Calculated properties

Crystal, Symmetry, Case, Functional, Calculated bandgap [eV], lab value
GeNb2Te4, #2, -, HSE06 hybrid DFT, 0.24, -
Zr3N4, #166, -, HSE06 hybrid DFT, 1.93, "Zr3N4 (cubic Th3P4 type, I-43d): band gap 1.6 eV (direct; spectroscopy combined with theory, soft X-ray spectroscopy)"
BeSnP2, #122, -, r2SCAN meta-GGA, 1.22, -
Cd4Zn3S5Te2, R3m, +1% biaxial strain in the (0001) plane, DFT (PBEsol), 0.00, -
BaFe2S4, P4/nbm, -, HSE06 hybrid DFT, 2.48, -
Pb4SnSe2Te3, I4mm, -, r2SCAN meta-GGA, 0.41, -
LuFCl2, #15, at p = 4 GPa, SCAN, 5.43, -
Sc2Co3In9, Cmcm, -, r2SCAN meta-GGA, 0.00, -
CsAsH, #12, "(010) surface plane, t_film = 11.3 Å", HSE06 hybrid DFT, 0.90, -
BaVN3, #63, -, HSE06 hybrid DFT, 0.29, -
KAgF5, #12, -, r2SCAN meta-GGA, 0.00, -
Ta3O8, #51, -, r2SCAN meta-GGA, 0.00, -
La3Ir3Ga, #63, -, r2SCAN meta-GGA, 0.00, -
SnSb4Te7, #164, -, HSE06 hybrid DFT, 0.42, -
Nb9WO25, #5, -, HSE06 hybrid DFT, 0.12, -
Co4Ga3Sn, #166, -, r2SCAN meta-GGA, 0.00, -